DFT results

single-layer WS<sub>2</sub> supported on As(01-12); r2SCAN+rVV10; W<sub>ad</sub> (unrelaxed) 0.376 J m-2; interfacial separation d<sub>int</sub> 3.259 angstrom; work function Φ of the contact 4.578 eV; sheet-induced vacuum level shift -0.109 eV
single-layer PtTe<sub>2</sub> supported on Pt(100); r2SCAN+rVV10 (remark: the sheet didn't stay whole); W<sub>ad</sub> (unrelaxed) 2.16 J m-2; interfacial separation d<sub>int</sub> 2.23 angstrom; work function Φ of the contact 5.80 eV; sheet-induced vacuum level shift -1.06 eV
single-layer WSe<sub>2</sub> supported on IrTe<sub>2</sub>; r2SCAN+rVV10; W<sub>ad</sub> (unrelaxed) 0.330 J m-2; interfacial separation d<sub>int</sub> 3.429 angstrom; work function Φ of the contact 5.086 eV; sheet-induced vacuum level shift -0.381 eV
monolayer WSe2 on Sc(10-10); r2SCAN+rVV10 (remark: the sheet didn't stay whole); W<sub>ad</sub> (unrelaxed) 2.347 J m-2; interfacial separation d<sub>int</sub> 2.009 angstrom; work function Φ of the contact 3.682 eV; sheet-induced vacuum level shift 0.624 eV
single-layer ZrSe<sub>2</sub> supported on Nb<sub>2</sub>CS<sub>2</sub>; r2SCAN+rVV10; W<sub>ad</sub> (unrelaxed) 0.278 J m-2; interfacial separation d<sub>int</sub> 3.292 angstrom; work function Φ of the contact 5.786 eV; sheet-induced vacuum level shift -0.087 eV
monolayer MoS2 on Au(110); r2SCAN+rVV10; W<sub>ad</sub> (unrelaxed) 0.773 J m-2; interfacial separation d<sub>int</sub> 2.47 angstrom; work function Φ of the contact 5.03 eV; sheet-induced vacuum level shift -0.319 eV
single-layer Bi<sub>2</sub>Se<sub>3</sub> supported on Cu(111); r2SCAN+rVV10; W<sub>ad</sub> (unrelaxed) 1.06 J m-2; interfacial separation d<sub>int</sub> 2.24 angstrom; work function Φ of the contact 4.97 eV; sheet-induced vacuum level shift -0.338 eV
single-layer HfSe<sub>2</sub> supported on HfSiS; r2SCAN+rVV10; W<sub>ad</sub> (unrelaxed) 0.266 J m-2; interfacial separation d<sub>int</sub> 3.332 angstrom; work function Φ of the contact 4.715 eV; sheet-induced vacuum level shift 0.300 eV